First-principles data

- AgLa3N (space group Pnma, No. 62): r²SCAN+rVV10 mean Bader charge (La) 1.25 e, mean Bader charge (Ag) -1.92 e, mean Bader charge (N) -1.84 e